Calculated properties

We ran DFT (LDA) on MnS2 in R-3m and found that its volume of the unit cell (hexagonal axes, Z = 3) is 161.1 Å³.
When Ag2HgSnSeS3 in Cm is calculated with DFT (r2SCAN), the cell volume is 407.8 Å³ and the number of formula units Z is 2.
We ran DFT (PBEsol) on tetragonal Zr₃Mn₂Pd in P4/mmm and found that its unit cell volume is 98.12 Å³, its number of formula units Z is 1 and its volume per atom is 16.35 Å³.
We ran r2SCAN+rVV10 on tetragonal MgHgSe₂ in I4̄2d and found that its conventional cell volume (16 atoms) is 438.9 Å³.
When cubic Ta in Im3̄m is calculated with PET-MAD-S 1.6 (machine-learned potential), the unit cell volume (2 atoms) is 36.25 Å³ and the volume per atom is 18.13 Å³.
We ran DFT (PBEsol) on triclinic ZnWO₄ in P1 and found that its unit-cell volume is 277.1 Å³ and its number of atoms in the cell is 24.
When AgIn2AsS2 in I-4m2 is calculated with r2SCAN+rVV10, the cell volume V is 306.2 Å³, the number of atoms in the cell is 12 and the volume per atom is 25.52 Å³.
When cubic Sc₃Al in Pm3̄m is calculated with hybrid DFT (HSE06), the unit cell volume is 88.04 Å³, the number of formula units Z is 1 and the volume per atom is 22.01 Å³.